First-principles data

We ran r²SCAN on BaCdV2O7 (Pnma, no. 62) and found that its elastic constant C44 is 0.5 GPa, its elastic constant C55 is 24.3 GPa and its elastic constant C66 is 20.1 GPa.

When Ca2Au9Sn (R-3m, no. 166) is calculated with r²SCAN, the heat of formation is -0.4 eV per atom.

When FeAl2SnO6 (P1, no. 1) is calculated with r²SCAN+U, the Sn 5p orbital occupancy per atom is 0.9, the occupied Sn 5p band center relative to the valence band maximum is -5.95 eV, the O 2p orbital occupancy per atom is 5.1 and the occupied O 2p band center relative to the valence band maximum is -4.61 eV.

When KNa2CrF6 (P21/c, no. 14) is calculated with r²SCAN+U, the energy above the hull (EAH) is 46 meV atom⁻¹ and the density is 2.99 g/cm³.

When SrIn2P2(0001) on a hexagonal MoTe2(0001) substrate is calculated with r²SCAN+rVV10 with HSE06 band edges, the valence band discontinuity ΔE_v (positive if higher in SrIn2P2) is 0.577 eV and the conduction band discontinuity ΔE_c (positive if higher in SrIn2P2) is 0.371 eV.

When PdAu14Sn (Amm2) is calculated with r²SCAN, the heat of formation is 0.0 eV per atom.

We ran r²SCAN+U+rVV10 on Cs2MoOCl5 (Cmcm, no. 63) and found that its density is 3.66 g/cm³ and its ΔE vs. competing phases is 6 meV atom⁻¹.

We ran r²SCAN on HoCu2Ge2 (I4/mmm, no. 139) (remark: metallic, and in good metals electrons carry most of the heat) and found that its K/μ is 1.84, its compressional wave velocity is 4.71 km s⁻¹, its transverse sound velocity is 2.65 km s⁻¹, its average sound velocity is 2.94 km s⁻¹, its Debye temperature θ_D is 345 K and its κ_L,min is 0.86 W m⁻¹ K⁻¹.

When holes in BaGeB2S6 (P1, no. 1) is calculated with r²SCAN + spin-orbit coupling, the thermopower at 300 K for a doping level of 1e+18 cm⁻³ is 720 uV/K, the thermopower at 300 K for a doping level of 1e+19 cm⁻³ is 522 uV/K, the thermopower at 300 K for a doping level of 1e+20 cm⁻³ is 325 uV/K and the thermopower at 300 K for a doping level of 1e+21 cm⁻³ is 134 uV/K.

We ran r²SCAN on Hg2SnSiAs4 (I-4, no. 82) and found that its min. optical phonon freq. at Γ (imag. as negative) is 24.14 cm-1, its isotropic average of the lattice thermal conductivity tensor at 300 K is 1.042 W m⁻¹ K⁻¹, its 300 K lattice thermal conductivity (LTC) transverse to the c axis is 1.131 W m⁻¹ K⁻¹ and its average lattice thermal conductivity of the isotopically pure crystal at 300 K is 1.050 W m⁻¹ K⁻¹.

When InSbSe4 (C2/m, no. 12) is calculated with GGA-PBEsol, the min. optical phonon freq. at Γ (imag. as negative) is 52.39 cm-1.

We ran r²SCAN on Ba3Pd3Sn (Cmcm, no. 63) and found that its elastic constant C11 is 67.3 GPa, its elastic constant C12 is 37.5 GPa, its elastic constant C13 is 38.5 GPa, its elastic constant C22 is 55.1 GPa, its elastic constant C23 is 28.4 GPa and its elastic constant C33 is 60.2 GPa.

When SrCaIr2Si2 (P4mm, no. 99) is calculated with r²SCAN, the elastic constant C11 is 195 GPa, the elastic constant C12 is 64.4 GPa, the elastic constant C13 is 25.7 GPa, the elastic constant C33 is 25.0 GPa, the elastic constant C44 is 36.4 GPa and the elastic constant C66 is 99.2 GPa.

When Li6Sr3Pb5 (Immm, no. 71) is calculated with r²SCAN, the abs. cross section per particle volume (small sphere in water, 400–700 nm) is 16 μm²/μm³ and the abs. cross section per particle volume (small sphere in water, 700–1350 nm) is 7.6 μm²/μm³.

We ran r²SCAN+U shifted to the HSE06 gap on Ti2VO3(PO4) (P1) and found that its calculated onset energy in excess of the band gap E_g is 0.01 eV, its energy at which direct absorption first reaches 10 per micrometre is 2.19 eV, its coefficient of direct absorption for 589 nm light is 5.2 per μm and its ideal PCE at 0.5 μm absorber thickness (direct transitions only) is 21.3 %.

We ran HSE06+D3(BJ) on Hf2NbS3Te3 (P3m1, no. 156) (-3% biaxial strain parallel to (0001)) and found that its electronic density of states near the Fermi level (within about 0.2 eV) is 0.346 states/eV per atom.